Calculated properties

Task: estimate the WC result for Cu2HgGeS4 (C2) (remark: doubtful: it includes the strain energy of another functional's geometry).
Answer: configurational energy (I-42m ordering taken as zero) 12.23 meV/atom